Calculated properties

DFT (LDA) predicts that Sn4N2TeSe [P-6m2] has a volume of the conventional unit cell of 159.9 Å³ and a number of atoms in the cell of 8.